First-principles data

A 2D sheet of Zr3TaSe7Te in Cm (2-layer slab) was studied in r²SCAN+D3(BJ), where its energy of cleavage equals 0.4 J/m².
AgZnGaS3 in Cm was studied in HSE06 hybrid DFT (remark: doubtful), where its direction-averaged hole mass mh (harmonic mean) equals 1.074 m0.
N on the O site next to P on the Si site in zircon-type ZrSiO4 was studied in PBE0, where its (2+/+) CTL above the VBM equals 1.44 eV, its (+/0) CTL above the VBM equals 2.08 eV and its (0/2-) CTL above the VBM equals 6.41 eV.
KAu(IO3)4 in P1 was studied in r2SCAN meta-GGA, where its ∂Eg/∂p equals 5.5 meV/GPa, its theoretical volume deformation potential of the band gap aV equals -0.10 eV, its theoretical dE_g^dir/d ln V equals -0.06 eV and its inverse volume compressibility equals 18.9 GPa.
Within r2SCAN meta-GGA, Fr3Rh2H9 in P6_3/mmc is found to have an average Bader volume of Fr of 44.0 Å^3, an average Bader volume of Rh of 18.8 Å^3 and an average Bader volume of H of 10.0 Å^3.
BaRu2O8 in C2/m was studied in r2SCAN meta-GGA, where its Curie temp. equals 83 K, its magnetic ordering temperature in the mean-field approximation equals 124 K, its θCW equals 124 K and its energy span of the magnon dispersion equals 106 meV.
CsTl2ZnF5 in I4/mcm was studied in r2SCAN meta-GGA, where its main component Vzz of the EFG tensor at Cs equals -2.46 ×10²¹ V/m², its Cs quadrupolar asymmetry parameter ηQ equals 0.00, its absolute value of the nuclear quadrupole coupling constant of cesium equals 0.204 MHz, its highest Cs NQR frequency equals 0.044 MHz, its main component Vzz of the EFG tensor at Tl equals -8.12 ×10²¹ V/m² and its Tl quadrupolar asymmetry parameter ηQ equals 0.55.
PtRuCuAl in P4_2/mmc was studied in HSE06 hybrid DFT (remark: doubtful), where its formation enthalpy equals -0.5 eV/atom.
Within r2SCAN meta-GGA, a (1 1 2) slab of AgPtTeO6 in C2/c (terminated by 2 O over 2 O and PtTe) is found to have an outward relaxation of surface O atoms relative to the slab center of 0.07 angstrom.
diamond cubic silicon was studied in r2SCAN meta-GGA, where its r2SCAN Boltzmann-transport lattice thermal conductivity κl along the best-conducting direction at 300 K equals 159.73 W/m-K.
C2H6N8O3Pb in P2_1/c was studied in r²SCAN+rVV10, where its main component Vzz of the EFG tensor at Pb equals -8.11 ×10²¹ V/m² and its Pb quadrupolar asymmetry parameter ηQ equals 0.86.
ZnBi2Se4 in R3m was studied in r²SCAN0, where its theoretical band gap equals 1.4 eV.